DFT results

At the r2SCAN level, AlBN2 in P-4m2 (ε_biax = +2% in the (110) plane) shows a me* of 0.40 m₀.